Computed values

Compound & Symmetry & System & Functional & Result \\
\hline
monoclinic NH4ZrF5·H2O & P2_1/c, no. 14 & - & r2SCAN+rVV10 & energy above the hull (EAH) 0.0 meV atom⁻¹; cohesive energy Ec 4.42 eV/atom; density 2.86 g/cm^3 \\
tetragonal Ga2AuPdSr & I-4m2, no. 119 & - & r2SCAN & ε1 at 633 nm -12; imaginary part of the dielectric function at 633 nm 13 \\
cubic Al5AgS8 & F-43m, no. 216 & - & HSE06 & calculated smallest valence-to-conduction band separation at the same k-point 2.41 eV; calculated E_gap with SO coupling 2.38 eV \\
SrGeMoO5 & C2/c & - & r2SCAN+U & minimum Ge–O interatomic distance 1.76 angstrom; minimum Mo–O interatomic distance 1.92 angstrom; minimum Sr–O interatomic distance 2.52 angstrom \\
monoclinic CdCu2SiSe2S2 & C2, no. 5 & vacant S site & DD-RSH-CAM & charge-state transition level (2+/0) referenced to the VBM 0.62 eV; charge-state transition level (2+/0) under the CBM 1.79 eV; acceptor ionization energy (0/−) 2.27 eV; charge-state transition level (0/−) under the CBM 0.14 eV \\
AgPdSe4 & P2/c & - & r2SCAN & electric field gradient (EFG) Vzz at silver nuclei -6.38 ×10²¹ V/m²; asymmetry parameter of the electric field gradient at Ag 0.25 \\
Li2ThP2 & P-3m1 & at 600 K & r2SCAN & median mean free path (MFP) of heat-conducting phonons 26 nm; median group velocity of heat-carrying phonons 2.6 km/s; median heat-carrier lifetime 8.7 ps \\
Pt3Sb & I4/mmm & electrons & HSE06 + spin-orbit coupling & S (600 K, doping 1e+18 cm⁻³) -7 uV/K; S (600 K, doping 1e+19 cm⁻³) -7 uV/K; S (600 K, doping 1e+20 cm⁻³) -7 uV/K; S (600 K, doping 1e+21 cm⁻³) -5 uV/K \\
La2NiSn3 & Cm & - & r2SCAN & La 5d contribution to N(EF) in states per eV per La atom 0.58; La 4f contribution to N(EF) in states per eV per La atom 0.072; Ni 3d contribution to N(EF) in states per eV per Ni atom 0.33; Sn 5s contribution to N(EF) in states per eV per Sn atom 0.024; Sn 5p contribution to N(EF) in states per eV per Sn atom 0.24 \\
FeP4O11 & P21/c & - & r2SCAN+U & number of 3d electrons per iron atom in filled states 6.1; normalized first moment of the occupied Fe 3d projected density of states about the VBM -3.29 eV; number of 3p electrons per phosphorus atom in filled states 0.9; normalized first moment of the occupied P 3p projected density of states about the VBM -7.79 eV; number of 2p electrons per oxygen atom in filled states 4.7; normalized first moment of the occupied O 2p projected density of states about the VBM -5.58 eV \\
tetragonal Al2Co3Nb(1 1 0) surface & P4/mmm, no. 123 & 7.8 Å thick film & r2SCAN+rVV10 & WF 4.64 eV \\
L12 Ni3Fe & Pm-3m, no. 221 & - & r2SCAN+D4 & bulk modulus B 216 GPa \\